Simulation summary

Formula & Space group & Method & Bulk modulus [GPa] \\
\hline
Au1 Ga4 Mg5 & P4/mmm, no. 123 & r2SCAN & 59 \\